First-principles data

β′-MgAg was studied in HSE, where its conventional cell volume (Z = 1) equals 36.90 Å³.
Within rev-vdW-DF2, rhombohedral Bi2Te3 (R-3m) is found to have a conventional cell volume (hexagonal axes, Z = 3) of 523.4 Å³.
AlSiTe3 (R-3) was studied in rev-vdW-DF2, where its conventional cell volume (hexagonal axes) equals 866.7 Å³ and its number of formula units Z equals 6.
Within SevenNet-l3i5 (machine-learned potential), rhombohedral ScY3O6 (R3) is found to have a conventional cell volume (hexagonal axes) of 423.1 Å³, a number of atoms in the cell of 30 and a volume per atom of 14.10 Å³.
Within GGA-PBEsol, tetragonal Pb2TiNbO6 (P4/mmm) is found to have a conventional cell volume of 126.4 Å³, a number of formula units Z of 1 and a volume per atom of 12.64 Å³.
Within HSE06+D3, tetragonal Na2Ti2Sb2O (I4/mmm) is found to have a conventional cell volume of 266.7 Å³ and a number of formula units Z of 2.
Within r²SCAN, trigonal CrAuAl2 (P-3m1) is found to have a conventional cell volume of 1339 Å³ and a number of formula units Z of 20.
HfNb3N4 (C2/m) was studied in GGA-PBE, where its conventional cell volume equals 350.2 Å³ and its number of atoms in the cell equals 32.
orthorhombic Ga2AlSb3 (Cmc21) was studied in GGA-PBEsol, where its conventional cell volume (24 atoms) equals 689.0 Å³ and its volume per atom equals 28.71 Å³.
Within DFT-LDA, TiRhAs (F-43m) is found to have a conventional cell volume of 195.6 Å³ and a number of formula units Z of 4.
Within PET-MAD-S 1.6+D3(BJ) (machine-learned potential), NaCuO2 (C2/m) is found to have a conventional cell volume of 89.16 Å³ and a number of atoms in the cell of 8.
cubic BaPbLaPO6 (F-43m) was studied in revPBE, where its conventional cell volume equals 570.5 Å³ and its number of atoms in the cell equals 40.
Within r²SCAN, tetragonal Nb21S8 (I4/m) is found to have a conventional cell volume (Z = 2) of 955.3 Å³.
tetragonal Ba3GeO5 (I4/mcm) was studied in r²SCAN, where its conventional cell volume (Z = 4) equals 623.2 Å³.
Within r²SCAN, monoclinic KRbCd2Ir2Cl12 (C2) is found to have a conventional cell volume of 1042 Å³, a number of formula units Z of 2 and a volume per atom of 28.94 Å³.
rhombohedral Co2RhSi (R-3m) was studied in r²SCAN, where its conventional cell volume (hexagonal axes, 60 atoms) equals 732.6 Å³ and its volume per atom equals 12.21 Å³.
Within optB88-vdW, monoclinic SnCl4 (P2/c) is found to have a conventional cell volume of 269.5 Å³, a number of formula units Z of 2 and a volume per atom of 26.95 Å³.
orthorhombic Nb3B2H3 (Pmmn) was studied in r²SCAN, where its conventional cell volume (16 atoms) equals 143.8 Å³ and its volume per atom equals 8.990 Å³.
Within r²SCAN, orthorhombic La3Au2Zn2Si4 (Immm) is found to have a conventional cell volume (Z = 2) of 464.9 Å³.
rhombohedral Co5Ga2Ge2 (R-3m) was studied in r²SCAN, where its conventional cell volume (hexagonal axes) equals 338.3 Å³ and its number of formula units Z equals 3.
monoclinic ZnSiO3 (Cm) was studied in GGA-PBEsol, where its conventional cell volume (Z = 4) equals 199.0 Å³.
cubic SnGe (F-43m) was studied in GGA-PBEsol, where its conventional cell volume equals 228.4 Å³, its number of formula units Z equals 4 and its volume per atom equals 28.55 Å³.
Within rVV10, orthorhombic C6H4IN3 (Fdd2) is found to have a conventional cell volume of 2899 Å³ and a number of atoms in the cell of 224.
Within r²SCAN, monoclinic MoW2Mn6Si3 (C2/m) is found to have a conventional cell volume (24 atoms) of 285.9 Å³ and a volume per atom of 11.91 Å³.
Within r2SCAN+rVV10, orthorhombic Ag2IF (Cmce) is found to have a conventional cell volume of 664.0 Å³ and a number of formula units Z of 8.
monoclinic Y2Sc4InN7 (Cm) was studied in DFT-LDA, where its conventional cell volume (Z = 2) equals 336.2 Å³ and its volume per atom equals 12.01 Å³.
Within r²SCAN, Th2O2NH (P-4m2) is found to have a conventional cell volume of 176.2 Å³ and a number of atoms in the cell of 12.
monoclinic Ba5LaPt4 (C2/m) was studied in r²SCAN, where its conventional cell volume (20 atoms) equals 758.4 Å³ and its volume per atom equals 37.92 Å³.
YNiPb2 (Cmcm) was studied in MACE-MPA-0 (machine-learned potential), where its conventional cell volume (Z = 4) equals 399.3 Å³ and its volume per atom equals 24.96 Å³.
Within PBE+U, Li2HgCrF7 (Ima2) is found to have a conventional cell volume (44 atoms) of 561.4 Å³.
orthorhombic MnPd5 (Amm2) was studied in MACE-MPA-0 (machine-learned potential), where its conventional cell volume equals 186.1 Å³ and its number of atoms in the cell equals 12.
BaNi2Ga2 (I4/mmm) was studied in r²SCAN, where its conventional cell volume equals 194.3 Å³ and its number of atoms in the cell equals 10.